DFT results

vdW-DF-cx+U run on monoclinic BaCoSeSO8 (space group Cm), spins up-up-down finished: net magnetic moment μ = 0.1 μB/atom
r²SCAN run on Gd2Zr2O7 (space group C2/m) finished: net magnetic moment μ = 0.0 μB/atom
LDA run on VZrPtS6 (space group P3m1) finished: net magnetic moment μ = 0.1 μB/atom
r2SCANh run on orthorhombic Cu2SiTe2Se (space group Cmc21) finished: net magnetic moment μ = 0.0 μB/atom
LDA run on monoclinic Fe2CoNi3 (space group P2/m) finished: net magnetic moment μ = 1.4 μB/atom
r²SCAN run on tetragonal Ti10SiSb5 (space group I422) (remark: the magnetic order is undecided) finished: net magnetic moment μ = 0.0 μB/atom
r²SCAN run on cubic Mn2FeSi (space group F-43m) finished: net magnetic moment μ = 0.5 μB/atom
r²SCAN run on orthorhombic Sc2ZrCoCu2Al3 (space group Amm2) finished: net magnetic moment μ = 0.1 μB/atom
BLYP run on cubic NaCrF6 (space group Fm-3m), on the lattice of NaMoF6 finished: net magnetic moment μ = 0.1 μB/atom
r²SCAN run on orthorhombic TbScS3 (space group Pnma) (remark: 4f moments left out) finished: net magnetic moment μ = 0.0 μB/atom
PBEsol+SOC run on cubic MoMnFeZn (space group F-43m) finished: net magnetic moment μ = 0.2 μB/atom
mBJ run on rhombohedral MoPF6 (space group R-3) finished: net magnetic moment μ = 0.4 μB/atom